DFT results

Q: What does DFT (r2SCAN) give for La3Pd4Sb4 in Immm?
A: The cell volume is 542.5 Å³ and the number of atoms in the cell is 22.